crystal; symmetry; case; functional; remark; result
TlI-type SnS; -; V(Sn); HSE; By its imaginary polar vibration the perfect crystal would distort at 0 K, and these numbers are for the undistorted form; "transition level above valence band (0/-1) 0.00 eV; transition level below conduction band (0/-1) 0.57 eV; transition level above valence band (-1/-2) 0.00 eV; transition level below conduction band (-1/-2) 0.57 eV"
InAlN2; Pmc21; -2.4% biaxial strain in the (010) plane; r²SCAN; -; "longest distance from In to its first shell of neighbours 2.163 Å; strain normal to the (010) plane 1.872 %"
Ta2MgN4; Cmcm; hole transport; HSE06+SOC; -; highest power factor over relaxation time (with a coefficient of at least 100 microvolt per K, 300 K) 2.5 ×10¹⁰ W/(m K² s)
Sr2NaSbTe; P4/nmm; -; HSE; -; "calculated least direct gap 1.29 eV; calculated band gap with spin-orbit coupling 1.07 eV"
MnCo3; P4/mmm; -; r²SCAN; -; bulk modulus 175 GPa
RhAgK2F6; Fm-3m; -; r²SCAN; -; distance to the next valence band 0.00 eV
Sn2LaNaO6; P4/mmm; -; HSEsol; -; calculated smallest direct gap 3.886 eV
InZnCsI4; P21/m; -; r2SCAN+rVV10; -; calculated band gap 2.92 eV
AuCuKFrTe2; P3m1; -; PET-MAD-S 1.6 (machine-learned potential); -; energy of formation -0.70 eV/atom
GaInS2Se; Cmc21; two-dimensional (2D) nanosheet, layer count 1; SCAN+rVV10; -; surface electron affinity 4.45 eV
Cu2PtFe; P4mm; -; HSE; -; energy of formation -0.17 eV/atom
MnMg3S4; P2/c; temperature: 600 K; r²SCAN; -; "median free path (heat carriers) 20 nm; median speed (heat carriers) 4.0 km/s; median lifetime (heat carriers) 3.8 ps"
Al4Cu15Si; P4/mmm; -; r²SCAN; -; calculated band gap 0.00 eV
chalcopyrite GaAlAs2; I-42d; O on As's site, in the growth that favours it most; r2SCAN with HSE06 band edges; -; "formation energy with Fermi level at valence band top (charge +1) 1.89 eV; formation energy with Fermi level at valence band top (charge 0) 3.16 eV; formation energy with Fermi level at valence band top (charge -1) 4.10 eV; formation energy with Fermi level at valence band top (charge -2) 6.08 eV; formation energy with Fermi level at valence band top (charge -3) 8.35 eV"
Bi2CuAu2Co; C2/m; -; r²SCAN; -; net moment 0.01 μB/atom
AlGaIn2P4; R3m; +0.8% (0001) biaxial strain; r²SCAN; -; calculated smallest direct gap 1.191 eV
Au3Ba5; I4/mcm; -; r²SCAN; -; "mean Bader basin volume (Ba) 35.0 Å³; mean Bader basin volume (Au) 43.5 Å³"
AlZr2Zn3Ir6; Immm; -; r²SCAN; -; mean distance from Zr to its 8 nearest neighbours 2.736 Å
SnAg2SrSe4; I222; -; HSE06+D3; -; energy of formation -0.80 eV/atom
PbCu2GeCl6; R-3; -; r²SCAN; -; lowest optical phonon at the zone centre (negative if imaginary) -25.56 cm⁻¹
Y2InGa2As5; I4mm; -; GGA-PBEsol; -; energy of formation -0.57 eV/atom
SrBaRbO6I; R3; -; MACE-MPA-0 (machine-learned potential); -; lowest optical phonon at the zone centre (negative if imaginary) 84.56 cm⁻¹
mitscherlichite (K2CuCl4·2H2O); -; (100)-oriented surface, top layer 2 Cl, then 2 H, from the bulk band edges; r²SCAN; -; surface ionization energy 7.77 eV
CsKAgSb; P21/m; Si substituting for Sb, 1 in 8; HSE; -; substitution energy 2.39 eV